DFT results

| Crystal | Space group | Method | Calculated energy band gap [eV] |
|---|---|---|---|
| Al2BiP | I-42d | GW (G0W0 from r²SCAN) | 1.67 |
| AuIn2SnBi | P3m1 | hybrid DFT (HSE06) | 0.00 |